Computed values

Crystal & Symmetry & System & Theory & Remark & Result \\
\hline
Ni4Rh5 & I4/mmm, tetragonal & - & r2SCAN & - & 450 nm reflectance 70 %; 550 nm reflectance 73 %; 633 nm reflectance 73 %; 650 nm reflectance 73 % \\
YPd2Ga3 & Cmcm, orthorhombic & - & r2SCAN & - & ε2^inter(3 eV) 13; ε2^inter(5 eV) 8.0 \\
Pd3S & Cmcm, orthorhombic & electron carriers & r2SCAN + spin-orbit coupling & The undoped crystal's own electrons and holes change the coefficient by 10 μV/K or more up to 10²¹ per cm³ at 300 K, up to 10²¹ at 600 K and up to 10²¹ at 900 K, and the second set's often at heavier doping and lower temperature too. Those values, of which some even have their sign reversed, hang on the overlap, and on giving electrons and holes the same relaxation time. r2SCAN can close a real gap. HSE06 gives these bands no gap & Seebeck coefficient α for a doping density of 1e+18/cm³ at 600 K -6 uV/K; Seebeck coefficient α for a doping density of 1e+19/cm³ at 600 K -6 uV/K; Seebeck coefficient α for a doping density of 1e+20/cm³ at 600 K -8 uV/K; Seebeck coefficient α for a doping density of 1e+21/cm³ at 600 K -20 uV/K \\
Cs2SiH5F & I4mm, tetragonal & - & r2SCAN & - & distance between the nearest silicon and hydrogen atoms 1.58 angstrom; distance between the nearest silicon and fluorine atoms 1.78 angstrom; distance between the nearest cesium and hydrogen atoms 3.06 angstrom \\
Ca4P2Te & Fd-3m, cubic & - & r2SCAN+rVV10 & - & E_above_hull 77 meV per atom; atomization energy per atom 4.07 eV/atom; density 2.51 g/cm³; heat of formation with spin-orbit effects included -1.428 eV/atom \\
H6InGaN2F6 & Cm, monoclinic & -1% biaxial strain in the (001) plane & LDA & doubtful & direction-averaged hole mass mh (harmonic mean) 4.393 m0 \\
SrThBr6 & R-3 & -1% biaxial strain in the (0001) plane & HSE06 & - & calculated energy gap 5.45 eV \\
VB4O7 & Cmcm, orthorhombic & - & r2SCAN+U & - & dE_g/dP -1.6 meV/GPa; calculated bandgap volume deformation potential αV 0.33 eV; calculated slope of the minimum direct gap vs. ln(V/V0) 0.51 eV; d ln M/d ln V 0.02; incompressibility K 214 GPa \\
PbS2 & C2/c & (112) surface & r2SCAN+rVV10 & - & γ_surf 0.41 J/m^2 \\
YZrPt6 & P4/mmm, tetragonal & - & r2SCAN & - & PDOS(EF) of yttrium 4d orbitals per eV per atom of Y 0.095; PDOS(EF) of zirconium 4d orbitals per eV per atom of Zr 0.12; PDOS(EF) of platinum 5d orbitals per eV per atom of Pt 0.44 \\
IrB & Cmcm, orthorhombic & - & PBEsol + spin-orbit coupling & - & plasma frequency along the a axis 3.8 eV; Drude plasma frequency along b 2.9 eV; c-axis plasma frequency 3.4 eV \\
melt-quenched amorphous Al0.88Ti0.12O1.56 & - & - & r2SCAN+rVV10 & a learned potential made the glass & amorphous limit of thermal conductivity (Cahill–Pohl) at 300 K 1.4 W m⁻¹ K⁻¹; Cahill–Pohl κ_min in the high-temperature limit 1.9 W m⁻¹ K⁻¹; P-wave velocity VP 8.05 km s⁻¹; shear sound velocity 4.45 km s⁻¹ \\